{"formula": "Ag2F9Rb3Zn", "sg": "#164", "xc": "DFT (r2SCAN)", "net magnetic moment μ [μ_B/atom]": 0.00}
{"formula": "TaCo2Pd", "sg": "R-3m", "xc": "DFT (r2SCAN)", "net magnetic moment μ [μ_B/atom]": 0.00}